DFT results

DFT (r2SCAN) run on rhombohedral Al6Tl4Na4Si6O24BrF (R3) finished: net moment = 0.0 μB per atom
DFT (r2SCAN) run on tetragonal Na2GeMoN4 (I-4), +1.6% uniaxial strain parallel to [001] finished: energy relative to the unstrained cell = 0.633 meV/atom, uniaxial stress, positive in tension = 0.911 GPa